PBEsol gives trigonal RbLiTeCl6 (space group P312, #149) a G_Hill of 5.65 GPa, a VRH-averaged elastic modulus E of 14.84 GPa, an elastic modulus C11 of 24.46 GPa, an elastic modulus C12 of 10.84 GPa and an elastic modulus C13 of 9.23 GPa. r2SCAN with spin–orbit coupling predicts that rhombohedral Mn4SnTe8 (space group R-3m, #166) has a magnetic polarization J (spin only) of 0.43 T. r²SCAN gives orthorhombic YMnIr (space group Imma, #74) a width of the hyperbolic frequency range of 0.00 eV and an average interband contribution to Im(ε) in the 800–2500 nm range of 34. r²SCAN predicts that monoclinic NaCuScCl6 (space group C2, #5) has an energy above the hull (EAH) of 25 meV atom⁻¹, an E_coh of 3.65 eV per atom and a density ρ of 2.65 g/cc. PBE0 gives tetragonal MgY2ZrN4 (space group I-42m, #121) an elastic modulus C33 of 147.4 GPa, an elastic modulus C44 of 61.91 GPa, a νH of 0.349, a longitudinal wave velocity of the polycrystalline aggregate of 6.261 km s⁻¹, a transverse acoustic velocity vT in polycrystalline form of 3.011 km s⁻¹ and an elastic-constant Debye temperature TD of 398.2 K. r2SCAN+rVV10 gives Sb-121 Moessbauer spectrometry of tetragonal La4Mn3Sb8 (space group I-42m, #121) a mean IS (vs. InSb) of 0.22 mm/s. HSE06+D3 predicts that a 2D sheet of orthorhombic ZrF4 (zirconium(IV) fluoride) (space group Ccce, #68) (1 layer) has an energy of cleavage of 0.20 J m⁻². r2SCAN with HSE06 band edges gives an iron vacancy in orthorhombic FeAs2 (iron diarsenide) (space group Pnnm, #58) a (0/+) thermodynamic transition level above the valence band edge of 0.39 eV and a (0/+) thermodynamic transition level below the conduction band edge of 0.92 eV. r²SCAN predicts that GdOCl (space group P4/nmm) (at 600 K) has a κL,a of 3.6 W m⁻¹ K⁻¹, a lattice thermal conductivity along the b axis of 3.6 W m⁻¹ K⁻¹ and a c-axis lattice thermal conductivity of 0.77 W m⁻¹ K⁻¹. r²SCAN gives Ca2Ni3IrSn4 (space group P-4m2) a plasma frequency of 3.81 eV, an RMS Fermi velocity of 5.09 ×10⁵ m/s, an interconnect figure of merit ρλ of 18.1 ×10⁻¹⁶ Ω m², a plasma frequency along the direction where it is lowest of 3.03 eV, a maximum Drude plasma frequency of 4.15 eV and a ρ0λ along the best axis of 14.9 ×10⁻¹⁶ Ω m². r²SCAN predicts that cubic Ba2BiGaO6 (space group Fm-3m, #225) has a highest ν_NQR(O) of 2.44 MHz. r2SCAN+rVV10 predicts that monoclinic C9H9BrO3 (space group P2_1, #4) has a calculated bandgap energy of 3.78 eV. HSE06 gives tetragonal Fe2Rh8Zn2SnPb3 (space group I4/mmm, #139) (+1.6% uniaxial strain along [001], other dimensions held) (remark: doubtful: the run may have ended in a false, metastable or unconverged electronic or spin state) a near-Fermi-level density of states (DOS, window half-width ≈ 0.4 eV) of 0.307 states/eV per atom, a spin polarisation of the electronic states near the Fermi level of -31.53 % and a maximum site-projected spin moment of 3.652 μ_B. HSE06 predicts that the tungsten–zinc complex (W(In)–Zn(Ga)) in monoclinic InGaZnO4 (indium gallium zinc oxide) (space group P2/m, #10) (an ordered alloy) has a net spin moment at charge +2 of 0 μ_B, a net spin moment at charge +1 of 1 μ_B and a net spin moment at charge 0 of 2 μ_B. r²SCAN predicts that monoclinic AgInGa4 (space group C2/m, #12) has a ρλ product along the least favorable axis of 16.6 ×10⁻¹⁶ Ω m². r2SCAN+rVV10 predicts that rhombohedral Tl3AsS3 (space group R3m, #160) has an electron mass m* in the basal (ab) plane of 0.45 m_e and a c-axis electron effective mass of 0.39 m_e.